Simulation summary

| Crystal | Symmetry | Method | Shortest C nearest-neighbour distance [angstrom] | Distance from carbon to the furthest atom in its first coordination sphere [angstrom] |
|---|---|---|---|---|
| C6H12 | No. 14 | HSE06+D3 | 1.090 | 1.098 |